First-principles data

Crystal & Symmetry & Case & Theory & Remark & Result \\
\hline
SrMg2Ag4 & I4/mmm & +3% uniaxial strain along [110] & r2SCAN & doubtful & density of states N(E) averaged over approximately E$_{F}$ ± 0.2 eV 0.333 states/eV per atom \\
monoclinic NbPd$_{8}$Zn$_{2}$ & C2/m, monoclinic & - & r2SCAN & - & ε$_{2}$^inter(0.5 eV) 86; ε$_{2}$^inter(0.75 eV) 49; ε$_{2}$^inter(1 eV) 47; ε$_{2}$^inter(1.25 eV) 38; ε$_{2}$^inter(1.5 eV) 35; ε$_{2}$^inter(2 eV) 35 \\
rhombohedral V$_{2}$RhC & R3m, rhombohedral & - & r2SCAN & - & zz component of the Rh electric-field-gradient tensor in its principal axis system -0.48 ×10²¹ V/m²; rhodium electric field gradient (EFG) asymmetry parameter 0.00; zz component of the C electric-field-gradient tensor in its principal axis system 0.26 ×10²¹ V/m²; carbon electric field gradient (EFG) asymmetry parameter 0.00 \\
cubic MgCdCr$_{4}$O$_{8}$ & F-43m, cubic & - & r²SCAN+U & - & electron effective mass 1.10 m0 \\
tetragonal Ba$_{2}$MgPd$_{4}$Sn$_{3}$ & P-4m2, tetragonal & - & r2SCAN & - & magnitude of e²qQ/h at the Mg site 6.55 MHz; highest ν$_{NQR}$(Mg) 1.97 MHz \\
monoclinic Ti$_{7}$GeO$_{16}$ & Cm, monoclinic & - & r2SCAN & - & D$_{calc}$ 4.06 g/cm3; E$_{coh}$ 6.55 eV/atom \\
tetragonal ZnMnAl$_{4}$Se$_{8}$ & P-4, tetragonal & - & r²SCAN+rVV10 & - & magnetization M 0.00 μ_B/atom \\
Ti2AlC & R3m & (0001) surface, ending in Ti over C & r2SCAN & - & work function Φ 4.68 eV \\